Computed values

- rhombohedral K₂CuIO₆ (space group No. 146): DFT (r2SCAN) maximum local magnetic moment 0.98 Bohr magnetons, μ_0M 0.00 T, energy of the lowest non-ferromagnetic order relative to the ferromagnetic state -4 meV per magnetic atom